When AuSn [I4/mmm] is calculated with WC, the cell volume V is 90.48 Å³ and the number of atoms in the cell is 4.
We ran DFT (r2SCAN) on Co₂NiAl₄ [Cm] and found that its cell volume V (14 atoms) is 170.9 Å³.